Simulation summary

Q: What does r2SCAN give for β-thallium?
A: The shear modulus is 6.7 GPa, the Young's modulus is 18.8 GPa, the Poisson ratio is 0.40, the density is 11.3 g/cm³, the hydrostatic bulk modulus is 32.3 GPa and the universal anisotropy index is 1.5.
As measured, it has a density of 11.75 g/cm³ (β, bcc, high-temperature phase, actual measurement temperature unclear). As measured, Tl (P63/mmc) has a shear modulus of 2.67 GPa and a bulk modulus of 36.4 GPa (isothermal). As measured, Tl (hcp, P63/mmc) has a Young's modulus of 8 GPa. As measured, Tl (hexagonal) has a Poisson's ratio of 0.45 (polycrystal, derived from measured elastic moduli).

Q: What does r²SCAN+rVV10 give for RuC<sub>3</sub>O<sub>3</sub>Br<sub>2</sub> (C2/m)?
A: The shear modulus is 6 GPa and the Young's modulus is 15 GPa.